We ran r²SCAN+rVV10 on rhombohedral Ac2SI2 in R-3m and found that its unscreened Drude plasma energy is 1.68 eV, its minimum unscreened plasma energy over polarizations is 0.14 eV, its lowest plasmon energy is 2.06 eV, its width of the transparent window on the high-energy side of the plasmon is 0.00 eV and its solar energy absorption of an opaque layer is 56 %.
When Au5Ge2Bi2 in C2/m is calculated with r²SCAN, the unscreened Drude plasma energy is 4.23 eV, the minimum unscreened plasma energy over polarizations is 3.42 eV, the lowest plasmon energy is 11.37 eV, the localised surface plasmon Q factor (−ε1/ε2) for 633 nm light is 0.36, the solar energy absorption of an opaque layer is 34 % and the light transmittance τv of a 10 nm layer is 18 %.
When hexagonal Hf4C2AsTe in P-6m2 is calculated with r²SCAN, the unscreened Drude plasma energy is 3.61 eV, the minimum unscreened plasma energy over polarizations is 2.06 eV, the lowest plasmon energy is 19.86 eV, the solar energy absorption of an opaque layer is 50 %, the light transmittance τv of a 10 nm layer is 35 % and the width of the hyperbolic frequency range is 0.00 eV.
When rhombohedral SrNiZnGa in R3m is calculated with r²SCAN, the unscreened Drude plasma energy is 5.03 eV, the minimum unscreened plasma energy over polarizations is 2.63 eV, the lowest plasmon energy is 11.71 eV, the localised surface plasmon Q factor (−ε1/ε2) for 633 nm light is 0.45, the solar energy absorption of an opaque layer is 40 % and the light transmittance τv of a 10 nm layer is 44 %.
When tetragonal La2CuAgAs2O2 in P-4m2 is calculated with r²SCAN, the unscreened Drude plasma energy is 2.98 eV, the minimum unscreened plasma energy over polarizations is 1.09 eV, the lowest plasmon energy is 1.48 eV, the width of the transparent window on the high-energy side of the plasmon is 0.65 eV, the solar energy absorption of an opaque layer is 62 % and the light transmittance τv of a 10 nm layer is 63 %.
We ran r²SCAN on ZrMnNiSi2 in I-4m2 and found that its unscreened Drude plasma energy is 1.95 eV, its lowest plasmon energy is 18.47 eV, its solar energy absorption of an opaque layer is 46 %, its light transmittance τv of a 10 nm layer is 26 % and its average interband contribution to Im(ε) in the 800–2500 nm range is 38.
When tetragonal MgZr6Zn in P4/mmm is calculated with r²SCAN, the unscreened Drude plasma energy is 2.93 eV, the lowest plasmon energy is 15.97 eV, the localised surface plasmon Q factor (−ε1/ε2) for 633 nm light is 0.33, the solar energy absorption of an opaque layer is 37 %, the light transmittance τv of a 10 nm layer is 24 % and the width of the hyperbolic frequency range is 0.00 eV.
We ran r²SCAN on orthorhombic Li2La2Ge3 in Cmcm and found that its unscreened Drude plasma energy is 1.71 eV, its minimum unscreened plasma energy over polarizations is 1.16 eV, its lowest plasmon energy is 13.48 eV, its solar energy absorption of an opaque layer is 54 %, its light transmittance τv of a 10 nm layer is 25 % and its width of the hyperbolic frequency range is 0.00 eV.
When tetragonal Sr2CaAu4Ga3 in P-4m2 is calculated with r²SCAN, the unscreened Drude plasma energy is 4.27 eV, the minimum unscreened plasma energy over polarizations is 3.49 eV, the lowest plasmon energy is 11.41 eV, the localised surface plasmon Q factor (−ε1/ε2) for 633 nm light is 0.75, the solar energy absorption of an opaque layer is 34 % and the light transmittance τv of a 10 nm layer is 33 %.
When orthorhombic Cu7Cd4As in Pnnm is calculated with r²SCAN, the unscreened Drude plasma energy is 4.26 eV, the minimum unscreened plasma energy over polarizations is 4.04 eV, the lowest plasmon energy is 10.89 eV, the localised surface plasmon Q factor (−ε1/ε2) for 633 nm light is 0.55, the solar energy absorption of an opaque layer is 31 % and the light transmittance τv of a 10 nm layer is 21 %.
When tetragonal CaPd2GeSi in P4/nmm is calculated with r²SCAN, the unscreened Drude plasma energy is 5.40 eV, the minimum unscreened plasma energy over polarizations is 3.71 eV, the lowest plasmon energy is 13.73 eV, the localised surface plasmon Q factor (−ε1/ε2) for 633 nm light is 1.2, the solar energy absorption of an opaque layer is 29 % and the light transmittance τv of a 10 nm layer is 41 %.
When tetragonal BaRuAgP in P4/nmm is calculated with r²SCAN, the unscreened Drude plasma energy is 3.13 eV, the minimum unscreened plasma energy over polarizations is 1.85 eV, the lowest plasmon energy is 10.21 eV, the localised surface plasmon Q factor (−ε1/ε2) for 633 nm light is 0.02, the solar energy absorption of an opaque layer is 52 % and the light transmittance τv of a 10 nm layer is 40 %.
When monoclinic Mg2PdSn2 in C2/m is calculated with r²SCAN, the unscreened Drude plasma energy is 4.43 eV, the minimum unscreened plasma energy over polarizations is 3.40 eV, the lowest plasmon energy is 13.50 eV, the solar energy absorption of an opaque layer is 39 %, the light transmittance τv of a 10 nm layer is 19 % and the width of the hyperbolic frequency range is 0.00 eV.
We ran r²SCAN on tetragonal CuGa5 in I4/mcm and found that its unscreened Drude plasma energy is 6.68 eV, its minimum unscreened plasma energy over polarizations is 5.88 eV, its lowest plasmon energy is 14.39 eV, its localised surface plasmon Q factor (−ε1/ε2) for 633 nm light is 1.1, its solar energy absorption of an opaque layer is 17 % and its light transmittance τv of a 10 nm layer is 8 %.
When cubic MgRhPdSn in F-43m is calculated with r²SCAN, the unscreened Drude plasma energy is 6.34 eV, the lowest plasmon energy is 16.64 eV, the localised surface plasmon Q factor (−ε1/ε2) for 633 nm light is 0.22, the solar energy absorption of an opaque layer is 39 %, the light transmittance τv of a 10 nm layer is 46 % and the average interband contribution to Im(ε) in the 800–2500 nm range is 10.
When CaAu2Ga in Pnma is calculated with r²SCAN, the unscreened Drude plasma energy is 3.45 eV, the minimum unscreened plasma energy over polarizations is 2.41 eV, the lowest plasmon energy is 12.05 eV, the localised surface plasmon Q factor (−ε1/ε2) for 633 nm light is 0.13, the solar energy absorption of an opaque layer is 39 % and the light transmittance τv of a 10 nm layer is 24 %.
When Ag5Zn6Al in C2/m is calculated with r²SCAN, the unscreened Drude plasma energy is 7.74 eV, the minimum unscreened plasma energy over polarizations is 7.64 eV, the lowest plasmon energy is 10.04 eV, the localised surface plasmon Q factor (−ε1/ε2) for 633 nm light is 1.0, the solar energy absorption of an opaque layer is 20 % and the light transmittance τv of a 10 nm layer is 19 %.
When ZnSn4 in I4/mmm is calculated with r²SCAN, the unscreened Drude plasma energy is 8.94 eV, the minimum unscreened plasma energy over polarizations is 8.70 eV, the lowest plasmon energy is 13.35 eV, the localised surface plasmon Q factor (−ε1/ε2) for 633 nm light is 2.9, the solar energy absorption of an opaque layer is 12 % and the light transmittance τv of a 10 nm layer is 23 %.
When CaBe2Ge2-type ThNi2P2 is calculated with r²SCAN, the unscreened Drude plasma energy is 3.23 eV, the minimum unscreened plasma energy over polarizations is 2.64 eV, the lowest plasmon energy is 17.65 eV, the solar energy absorption of an opaque layer is 49 %, the light transmittance τv of a 10 nm layer is 24 % and the width of the hyperbolic frequency range is 0.00 eV.
We ran r²SCAN on tetragonal NdAu2Ge2 in I4/mmm and found that its unscreened Drude plasma energy is 5.24 eV, its minimum unscreened plasma energy over polarizations is 5.04 eV, its lowest plasmon energy is 14.57 eV, its solar energy absorption of an opaque layer is 43 %, its light transmittance τv of a 10 nm layer is 26 % and its width of the hyperbolic frequency range is 0.00 eV.
When tetragonal HfTi3Pd12 in P4/mmm is calculated with r²SCAN, the unscreened Drude plasma energy is 2.24 eV, the minimum unscreened plasma energy over polarizations is 1.87 eV, the lowest plasmon energy is 9.27 eV, the solar energy absorption of an opaque layer is 40 %, the light transmittance τv of a 10 nm layer is 10 % and the width of the hyperbolic frequency range is 0.00 eV.
When tetragonal KNi2S2 in I4/mmm is calculated with r²SCAN, the unscreened Drude plasma energy is 2.28 eV, the minimum unscreened plasma energy over polarizations is 1.71 eV, the lowest plasmon energy is 2.97 eV, the width of the transparent window on the high-energy side of the plasmon is 0.00 eV, the solar energy absorption of an opaque layer is 72 % and the light transmittance τv of a 10 nm layer is 54 %.
When tetragonal Ti5IrZn4 in P4/mmm is calculated with r²SCAN, the unscreened Drude plasma energy is 2.63 eV, the minimum unscreened plasma energy over polarizations is 1.25 eV, the lowest plasmon energy is 15.18 eV, the localised surface plasmon Q factor (−ε1/ε2) for 633 nm light is 0.06, the solar energy absorption of an opaque layer is 45 % and the light transmittance τv of a 10 nm layer is 24 %.
When orthorhombic W2MoAl in Ama2 is calculated with r²SCAN, the unscreened Drude plasma energy is 4.46 eV, the minimum unscreened plasma energy over polarizations is 4.27 eV, the lowest plasmon energy is 22.13 eV, the solar energy absorption of an opaque layer is 40 %, the light transmittance τv of a 10 nm layer is 14 % and the width of the hyperbolic frequency range is 0.00 eV.
We ran r²SCAN on AgRuO3 in Pmmm and found that its unscreened Drude plasma energy is 2.94 eV, its minimum unscreened plasma energy over polarizations is 2.64 eV, its lowest plasmon energy is 9.84 eV, its localised surface plasmon Q factor (−ε1/ε2) for 633 nm light is 0.43, its solar energy absorption of an opaque layer is 59 % and its light transmittance τv of a 10 nm layer is 55 %.
We ran r²SCAN on cubic Ti4O3N in Pm-3m and found that its unscreened Drude plasma energy is 6.51 eV, its lowest plasmon energy is 4.22 eV, its width of the transparent window on the high-energy side of the plasmon is 0.72 eV, its localised surface plasmon Q factor (−ε1/ε2) for 633 nm light is 1.9, its solar energy absorption of an opaque layer is 17 % and its light transmittance τv of a 10 nm layer is 40 %.
We ran r²SCAN on orthorhombic Ni5As in Cmmm and found that its unscreened Drude plasma energy is 4.15 eV, its minimum unscreened plasma energy over polarizations is 3.77 eV, its lowest plasmon energy is 18.40 eV, its localised surface plasmon Q factor (−ε1/ε2) for 633 nm light is 0.42, its solar energy absorption of an opaque layer is 33 % and its light transmittance τv of a 10 nm layer is 20 %.
We ran r²SCAN on CaAg9Bi2 in R-3m and found that its unscreened Drude plasma energy is 4.02 eV, its lowest plasmon energy is 8.68 eV, its localised surface plasmon Q factor (−ε1/ε2) for 633 nm light is 1.1, its solar energy absorption of an opaque layer is 30 %, its light transmittance τv of a 10 nm layer is 33 % and its width of the hyperbolic frequency range is 0.00 eV.
We ran r²SCAN on tetragonal FeAgZn4 in P4/mmm and found that its unscreened Drude plasma energy is 7.32 eV, its minimum unscreened plasma energy over polarizations is 6.96 eV, its lowest plasmon energy is 12.05 eV, its localised surface plasmon Q factor (−ε1/ε2) for 633 nm light is 0.45, its solar energy absorption of an opaque layer is 30 % and its light transmittance τv of a 10 nm layer is 21 %.
We ran r²SCAN on ScFePt2 in P4/mmm and found that its unscreened Drude plasma energy is 4.32 eV, its minimum unscreened plasma energy over polarizations is 3.10 eV, its lowest plasmon energy is 12.33 eV, its solar energy absorption of an opaque layer is 43 %, its light transmittance τv of a 10 nm layer is 19 % and its width of the hyperbolic frequency range is 0.00 eV.
We ran r²SCAN+rVV10 on rhombohedral La8As4PSe3 in R-3m and found that its unscreened Drude plasma energy is 3.84 eV, its lowest plasmon energy is 1.28 eV, its width of the transparent window on the high-energy side of the plasmon is 0.44 eV, its solar energy absorption of an opaque layer is 63 %, its light transmittance τv of a 10 nm layer is 56 % and its width of the hyperbolic frequency range is 0.00 eV.
We ran r²SCAN on monoclinic ScAu4In in C2/m and found that its unscreened Drude plasma energy is 5.06 eV, its minimum unscreened plasma energy over polarizations is 4.80 eV, its lowest plasmon energy is 10.86 eV, its localised surface plasmon Q factor (−ε1/ε2) for 633 nm light is 0.23, its solar energy absorption of an opaque layer is 39 % and its light transmittance τv of a 10 nm layer is 21 %.